Within DFT-HSE06, Hf7Ti3O20 (P-1) is found to have a cell volume of 669.6 Å³ and a number of formula units Z of 2.

TcCrF6 (I4/mmm, No. 139) was studied in r2SCAN+U, where its cell volume (Z = 2) equals 257.4 Å³ and its volume per atom equals 16.09 Å³.

WSe2 (R-3m) was studied in r2SCAN+rVV10, where its cell volume (hexagonal axes) equals 183.3 Å³ and its number of formula units Z equals 3.

Within DFT (LDA), Cd5MgSeTe5 (P3m1, No. 156) is found to have a cell volume (Z = 1) of 387.1 Å³.

Within PET-OMAD-S (machine-learned potential), AsP3 (R3, No. 146) is found to have a cell volume (hexagonal axes) of 226.3 Å³ and a number of atoms in the cell of 12.

Within DFT-HSE06, LaLiSTe (P3m1, No. 156) is found to have a cell volume (4 atoms) of 117.6 Å³ and a volume per atom of 29.41 Å³.

chalcopyrite zinc silicon diarsenide (I-42d, No. 122) was studied in DFT-PBEsol, where its cell volume equals 342.3 Å³ and its number of atoms in the cell equals 16.

Within r2SCAN+D3(BJ)-ATM+SOC, WMo2B6 (R-3m, No. 166) is found to have a cell volume (hexagonal axes) of 235.4 Å³ and a number of atoms in the cell of 27.

Within MACE-MPA-0+D3(BJ) (machine-learned potential), InZnAgSe3 (Cm, No. 8) is found to have a cell volume of 312.0 Å³ and a number of formula units Z of 2.

Within MACE-MPA-0 (machine-learned potential), Ag5Pd4 (I4/mmm, No. 139) is found to have a cell volume (Z = 2) of 301.4 Å³ and a volume per atom of 16.74 Å³.

Th2MgH6 (I4/mmm) was studied in r2SCAN+rVV10, where its cell volume equals 215.3 Å³ and its number of atoms in the cell equals 18.

Sn3S2SeTe3 (R3) was studied in r2SCAN+rVV10, where its cell volume (hexagonal axes) equals 762.9 Å³ and its number of atoms in the cell equals 27.